Simulation summary

With r²SCAN, we obtain for Y3Pd20P6 in No. 225 a dielectric loss factor ε″ at 633 nm wavelength of 14.
Calculations on La2SiBC in No. 11 with r²SCAN yield a real dielectric function ε_1(633 nm) of 3.6 and a dielectric loss factor ε″ at 633 nm wavelength of 11.
Calculations on Zr3NiIr2Zn2Al in No. 38 with r²SCAN yield a real dielectric function ε_1(633 nm) of 5.1 and a dielectric loss factor ε″ at 633 nm wavelength of 24.
With r²SCAN, we obtain for Sc6Rh2Al in Immm a real dielectric function ε_1(633 nm) of -3.3 and a dielectric loss factor ε″ at 633 nm wavelength of 20.
With r²SCAN, we obtain for Sc2Sb in No. 139 a real dielectric function ε_1(633 nm) of 5.5 and a dielectric loss factor ε″ at 633 nm wavelength of 8.2.
Calculations on ZrNbTc2 in No. 123 with r²SCAN yield a real dielectric function ε_1(633 nm) of 17 and a dielectric loss factor ε″ at 633 nm wavelength of 29.
Calculations on Sc8AsTe4Se3 in R-3m with r²SCAN yield a real dielectric function ε_1(633 nm) of 0.20 and a dielectric loss factor ε″ at 633 nm wavelength of 6.5.
With r²SCAN, we obtain for Pt8InAl2 in No. 12 a real dielectric function ε_1(633 nm) of -7.5 and a dielectric loss factor ε″ at 633 nm wavelength of 23.
Calculations on HfNbCAs in No. 187 with r²SCAN yield a real dielectric function ε_1(633 nm) of -0.85 and a dielectric loss factor ε″ at 633 nm wavelength of 20.
Calculations on Ti5SiSb2 in No. 140 with r²SCAN yield a real dielectric function ε_1(633 nm) of 1.9 and a dielectric loss factor ε″ at 633 nm wavelength of 14.
Calculations on Ag6Au5In in No. 71 with r²SCAN yield a real dielectric function ε_1(633 nm) of -16 and a dielectric loss factor ε″ at 633 nm wavelength of 5.3.
With r²SCAN, we obtain for V2MoRu in No. 123 a real dielectric function ε_1(633 nm) of -2.7 and a dielectric loss factor ε″ at 633 nm wavelength of 36.
Calculations on MgRhPdSb in F-43m with r²SCAN yield a real dielectric function ε_1(633 nm) of 2.9 and a dielectric loss factor ε″ at 633 nm wavelength of 7.3.
Calculations on Sc4Co3Pt in R-3m with r²SCAN yield a real dielectric function ε_1(633 nm) of 5.1 and a dielectric loss factor ε″ at 633 nm wavelength of 20.
With r²SCAN, we obtain for Ba2Zn2SnSi in P-6m2 a real dielectric function ε_1(633 nm) of 1.1 and a dielectric loss factor ε″ at 633 nm wavelength of 13.
Calculations on Sc2AlGe2 in No. 127 with r²SCAN yield a real dielectric function ε_1(633 nm) of 9.9 and a dielectric loss factor ε″ at 633 nm wavelength of 25.
Calculations on CaPd14Bi in P4/mmm with r²SCAN yield a real dielectric function ε_1(633 nm) of -9.9 and a dielectric loss factor ε″ at 633 nm wavelength of 18.
With r²SCAN, we obtain for Ca2LaPd2 in No. 11 a real dielectric function ε_1(633 nm) of -3.9 and a dielectric loss factor ε″ at 633 nm wavelength of 11.
Calculations on Sr2LaIr9 in No. 166 with r²SCAN yield a real dielectric function ε_1(633 nm) of -12 and a dielectric loss factor ε″ at 633 nm wavelength of 32.
With r²SCAN, we obtain for In in Fddd a real dielectric function ε_1(633 nm) of -40 and a dielectric loss factor ε″ at 633 nm wavelength of 19.
Calculations on Y8SiTe3Se3 in No. 166 with r2SCAN+rVV10 yield a real dielectric function ε_1(633 nm) of -0.83 and a dielectric loss factor ε″ at 633 nm wavelength of 8.0.
Calculations on NiRh2Zn3 in P-3m1 with r²SCAN yield a real dielectric function ε_1(633 nm) of -3.7 and a dielectric loss factor ε″ at 633 nm wavelength of 20.
Calculations on Mg2AgGa2 in No. 12 with r²SCAN yield a real dielectric function ε_1(633 nm) of -4.8 and a dielectric loss factor ε″ at 633 nm wavelength of 26.
Calculations on antiperovskite Sc3SnC with r²SCAN yield a real dielectric function ε_1(633 nm) of 10 and a dielectric loss factor ε″ at 633 nm wavelength of 18.
Calculations on L10 FePt in No. 123 with r²SCAN yield a real dielectric function ε_1(633 nm) of 4.4 and a dielectric loss factor ε″ at 633 nm wavelength of 29.
Calculations on Ba3Mg2Ag2Au4 in No. 164 with r²SCAN yield a real dielectric function ε_1(633 nm) of -8.1 and a dielectric loss factor ε″ at 633 nm wavelength of 17.
With r2SCAN+rVV10, we obtain for La2AuSb4 in No. 115 a real dielectric function ε_1(633 nm) of 2.6 and a dielectric loss factor ε″ at 633 nm wavelength of 9.5.
Calculations on YAg2Zn in No. 63 with r²SCAN yield a real dielectric function ε_1(633 nm) of -12 and a dielectric loss factor ε″ at 633 nm wavelength of 9.9.
Calculations on Sr2Pd4PtSn3 in P-4m2 with r²SCAN yield a real dielectric function ε_1(633 nm) of -7.7 and a dielectric loss factor ε″ at 633 nm wavelength of 12.
Calculations on La2PtAg3 in No. 25 with r²SCAN yield a real dielectric function ε_1(633 nm) of -3.6 and a dielectric loss factor ε″ at 633 nm wavelength of 9.9.
Calculations on ScZr2Al in No. 139 with r²SCAN yield a real dielectric function ε_1(633 nm) of -3.3 and a dielectric loss factor ε″ at 633 nm wavelength of 26.
With r2SCAN+rVV10, we obtain for Ba3BiAs in No. 65 a real dielectric function ε_1(633 nm) of 10 and a dielectric loss factor ε″ at 633 nm wavelength of 5.7.